First-principles data

Calculations on the (100) facet of mercury selenide (HgSe) (Pmn21, No. 31) (3.9 Å thick) with r2SCAN yield a surface energy σ of 0.1 J/m².
With r²SCAN+rVV10, we obtain for InGe2As (I-42d, No. 122) an incompressibility of 58 GPa.
Calculations on Zr2PdSb3 (zirconium palladium antimonide) (P-4m2, No. 115) (under biaxial strain of -1.5% in the (001) plane) with r2SCAN yield a lowest Γ-point phonon frequency excluding acoustic modes (imaginary reported as negative) of 65.19 cm⁻¹.
With PBEsol+DMFT, we obtain for Ti4CrWAl4 intermetallic (P4/m, No. 83) a largest persistent d-electron local moment in the paramagnet of 3.863 Bohr magnetons and an instantaneous d-shell moment (maximum over sites) of 4.030 Bohr magnetons.